First-principles data

According to r2SCAN+rVV10, La₆Sb₃TeSe₂ in C2/m (remark: metallic, and in good metals electrons carry most of the heat) has a B/G of 1.81, a longitudinal wave speed cL of 4.14 km s⁻¹, a transverse acoustic velocity of 2.34 km s⁻¹, an average sound speed v_avg of 2.60 km s⁻¹, a characteristic Debye temperature Θ of 243 K and a κph,min of 0.48 W m-1 K-1.
According to r²SCAN, La₃Ni₆Ga₂ in Im3̄m has an interband ε2 at 0.5 eV of 82, an interband ε2 at 0.75 eV of 63, an interband ε2 at 1 eV of 41, an interband ε2 at 1.25 eV of 33, an interband ε2 at 1.5 eV of 37 and an interband ε2 at 2 eV of 24.
At the r2SCAN with HSE06 band edges level, Ca substituting for Cs (Ca(Cs)) in Cs(NH₃)NH₂ in Pnma shows an E_ZPL (hole capture, initial charge 0) of 3.66 eV, a reorganisation energy λ for hole capture by a centre of charge 0 of 1.03 eV, a ⟨ħω⟩ (h⁺ capture, initial q = 0) of 59 meV, a classical NMP hole-capture barrier (initial charge state 0) of 1.67 eV, an Eem (radiative h⁺ capture, initial charge 0) of 2.63 eV and a free-to-bound emission linewidth at 300 K (hole capture in charge state 0) of 0.64 eV.
At the PBEsol+DMFT level, Co₅Ir in P4/mmm ((001) plane strained biaxially by -1.5%, remaining dimensions unchanged) shows a maximum long-time d-shell magnetic moment in the paramagnetic phase of 0.725 μB, an instantaneous d-shell moment (maximum over sites) of 1.599 μB and a quasiparticle mass renormalization of 1.968.
According to r²SCAN, TiB₄ in C2/m has a ρ of 3.85 g/cm^3, an E_coh per atom of 6.41 eV per atom and a Fermi-level density of states of 0.14 per eV per atom.
According to r²SCAN, Ti₂Ga₅(310) surface in P4/mbm has a surface formation energy of 1.49 J/m².
At the r2SCAN+rVV10 level, osmium-189 Mössbauer spectra of La₄OsPtBr₂ in P2/m shows an Os IS (vs. 189Ir source) of -3.25 mm/s.
At the r²SCAN level, Cu₂V₂Mo₇S₁₈ in C2/m shows a ρ of 4.73 g/cm^3, a signed distance to the hull of all other phases (positive above) of 35 meV/atom and an E_coh per atom of 4.71 eV per atom.
At the r²SCAN level, Ra₂LaBiO₆ in R3̄ shows a Vzz at the Bi nucleus of 0.43 ×10²¹ V/m², a quadrupole asymmetry parameter for bismuth of 0.00, an absolute value of eQV_zz/h at the bismuth nucleus of 4.36 MHz, a highest zero-field quadrupole resonance frequency of the Bi nuclei of 0.727 MHz, a Vzz at the O nucleus of 7.64 ×10²¹ V/m² and a quadrupole asymmetry parameter for oxygen of 0.09.
At the r²SCAN level, Sc₅HfZn₆ in Cmmm shows a partial DOS of Sc 3d states at EF per eV and Sc atom of 1.08, a partial DOS of Hf 5d states at EF per eV and Hf atom of 1.15 and a partial DOS of Zn 3d states at EF per eV and Zn atom of 0.019.
According to r2SCAN+rVV10 with HSE06 band edges, Pr on Sn's site in SnPO3F in P21/c (remark: 4f levels left out) has a (+/0) level relative to the valence band maximum of 3.10 eV and a (+/0) level's depth below the conduction band minimum of 1.36 eV.
According to r²SCAN, NiPd5 in P4/mmm has a partial DOS of Ni 3d states at EF per eV and Ni atom of 1.01 and a partial DOS of Pd 4d states at EF per eV and Pd atom of 1.04.